First-principles data

## VFeGaC (P-3m1)
r2SCAN meta-GGA results
n(V 3d) per atom summed over filled states: 3.9
mean energy of the filled vanadium 3d states measured from the Fermi level: -2.74 eV
n(Fe 3d) per atom summed over filled states: 6.6
mean energy of the filled iron 3d states measured from the Fermi level: -2.98 eV
n(Ga 4s) per atom summed over filled states: 1.2
mean energy of the filled gallium 4s states measured from the Fermi level: -6.90 eV